With SCAN, we obtain for SbRh3 (Pm-3m) a cell volume of 59.94 Å³, a number of formula units Z of 1 and a volume per atom of 14.99 Å³.

Calculations on TaNb3N4 (P3m1) with PET-OMAD-S (machine-learned potential) yield a cell volume of 84.88 Å³ and a number of formula units Z of 1.

With LDA, we obtain for In4Ga2Sb3As3 (P3m1) a cell volume (Z = 1) of 345.6 Å³.

Calculations on hexagonal germanium dioxide with PBEsol yield a cell volume of 122.8 Å³, a number of formula units Z of 3 and a volume per atom of 13.64 Å³.

Calculations on ZrRhPdZn (F-43m) with r²SCAN yield a cell volume (16 atoms) of 253.3 Å³ and a volume per atom of 15.83 Å³.

Calculations on La4AsTe3 (Cmmm) with r2SCAN+rVV10 yield a cell volume of 523.0 Å³ and a number of atoms in the cell of 16.

With r2SCAN+rVV10, we obtain for C2O2N2Br2 (P2_1/c) a cell volume of 582.4 Å³, a number of formula units Z of 4 and a volume per atom of 18.20 Å³.

Calculations on HfTi3In3 (P63/m) with r²SCAN yield a cell volume (14 atoms) of 277.5 Å³.

Calculations on BaMg4Zn4 (P4_2/nmc) with r²SCAN yield a cell volume (Z = 2) of 412.2 Å³.

With LDA, we obtain for SnGeSe2 (P2_1/m) a cell volume of 190.6 Å³ and a number of formula units Z of 2.

With PET-MAD-S 1.6+D3(BJ) (machine-learned potential), we obtain for SrOBr (C2/m) a cell volume (Z = 4) of 287.2 Å³.

Calculations on B20 PtAl (P213) with rVV10 yield a cell volume (8 atoms) of 121.6 Å³.

Calculations on α-SnS (Pnma) with vdW-DF2 yield a cell volume of 237.1 Å³ and a number of formula units Z of 4.

With r2SCAN+rVV10+SOC, we obtain for Ba2CaPb3S6 (C2/m) a cell volume of 668.8 Å³ and a number of atoms in the cell of 24.

With PBE, we obtain for LuIr2Si (R-3m) a cell volume (hexagonal axes) of 596.9 Å³ and a number of formula units Z of 9.

With r²SCAN, we obtain for AgIBr2 (C2/m) a cell volume (Z = 2) of 254.6 Å³.

With r2SCAN+rVV10, we obtain for NaPdBr4 (P2_1/c) a cell volume (Z = 2) of 321.2 Å³.

Calculations on CaLaIrCu (Amm2) with PBEsol yield a cell volume of 181.6 Å³ and a number of atoms in the cell of 8.

With r²SCAN, we obtain for rocksaline MgMoN2 a cell volume (Z = 2) of 77.12 Å³.

With HSE06, we obtain for PbCdF4 (P4/mmm) a cell volume of 91.81 Å³ and a number of formula units Z of 1.

Calculations on Ba2YZrO6 (C2/m) with GAM yield a cell volume of 328.6 Å³ and a number of formula units Z of 2.

Calculations on Hf3SnS8 (P-4m2) with PBE yield a cell volume of 253.6 Å³ and a number of formula units Z of 1.

Calculations on Ti2Sn (P6_3/mmc) with PBE yield a cell volume of 110.3 Å³ and a number of atoms in the cell of 6.

Calculations on rhombohedral potassium niobate with PBE yield a cell volume (hexagonal axes, Z = 3) of 200.6 Å³.